1. Sc3 Ti1 (space group P63/mmc): DFT (r2SCAN) (remark: metallic, and in good metals electrons carry most of the heat) bulk over shear modulus 1.95, longitudinal sound speed 5.62 km/s, transverse sound speed 3.10 km/s, mean sound speed 3.45 km/s, Debye temperature 362 K, minimum lattice thermal conductivity 0.81 W/(m K)
2. Mn1 P1 Pt5 (space group P4/mmm): DFT (r2SCAN) (remark: metallic, and in good metals electrons carry most of the heat) bulk over shear modulus 2.92, longitudinal sound speed 4.46 km/s, transverse sound speed 2.16 km/s, mean sound speed 2.43 km/s, Debye temperature 293 K, minimum lattice thermal conductivity 0.80 W/(m K)
3. As1 Li1 Mo1 O6 (space group Pna21): DFT (r2SCAN) bulk over shear modulus 1.42, longitudinal sound speed 5.71 km/s, transverse sound speed 3.44 km/s, mean sound speed 3.80 km/s, Debye temperature 503 K, minimum lattice thermal conductivity 1.4 W/(m K)
4. YZnAl3 (space group I4mm): DFT (r2SCAN) (remark: metallic, and in good metals electrons carry most of the heat) bulk over shear modulus 1.77, longitudinal sound speed 5.96 km/s, transverse sound speed 3.38 km/s, mean sound speed 3.76 km/s, Debye temperature 421 K, minimum lattice thermal conductivity 1.0 W/(m K)
5. B1 Rh3 Sn1 (space group I4/mcm): DFT (r2SCAN) (remark: metallic, and in good metals electrons carry most of the heat) bulk over shear modulus 3.32, longitudinal sound speed 5.39 km/s, transverse sound speed 2.50 km/s, mean sound speed 2.81 km/s, Debye temperature 348 K, minimum lattice thermal conductivity 1.0 W/(m K)
6. Ca9 O2 Sn3 (space group P-3m1): DFT (r2SCAN) bulk over shear modulus 1.13, longitudinal sound speed 5.45 km/s, transverse sound speed 3.47 km/s, mean sound speed 3.82 km/s, Debye temperature 389 K, minimum lattice thermal conductivity 0.81 W/(m K)
7. hexagonal terbium trihydroxide: DFT (r2SCAN) bulk over shear modulus 2.42, longitudinal sound speed 4.77 km/s, transverse sound speed 2.47 km/s, mean sound speed 2.76 km/s, Debye temperature 400 K, minimum lattice thermal conductivity 1.3 W/(m K)
8. La1 Mo1 O1 P1 (space group P4/nmm): DFT (r2SCAN) (remark: metallic, and in good metals electrons carry most of the heat) bulk over shear modulus 2.51, longitudinal sound speed 5.16 km/s, transverse sound speed 2.63 km/s, mean sound speed 2.95 km/s, Debye temperature 335 K, minimum lattice thermal conductivity 0.84 W/(m K)
9. Cd2 K1 P3 Zn2 (space group R-3m): DFT (r2SCAN) bulk over shear modulus 1.72, longitudinal sound speed 4.50 km/s, transverse sound speed 2.57 km/s, mean sound speed 2.86 km/s, Debye temperature 302 K, minimum lattice thermal conductivity 0.67 W/(m K)
10. gadolinium copper oxide (space group Cmce): DFT (r2SCAN) bulk over shear modulus 2.92, longitudinal sound speed 4.89 km/s, transverse sound speed 2.37 km/s, mean sound speed 2.66 km/s, Debye temperature 338 K, minimum lattice thermal conductivity 0.98 W/(m K)
11. Mg1 P1 Rh1 (space group P-62m): DFT (r2SCAN) (remark: metallic, and in good metals electrons carry most of the heat) bulk over shear modulus 2.16, longitudinal sound speed 6.36 km/s, transverse sound speed 3.40 km/s, mean sound speed 3.80 km/s, Debye temperature 464 K, minimum lattice thermal conductivity 1.2 W/(m K)
12. Ac1 H8 Li2 Rh1 (space group P-3m1): DFT (r2SCAN) bulk over shear modulus 1.40, longitudinal sound speed 4.54 km/s, transverse sound speed 2.75 km/s, mean sound speed 3.04 km/s, Debye temperature 421 K, minimum lattice thermal conductivity 1.2 W/(m K)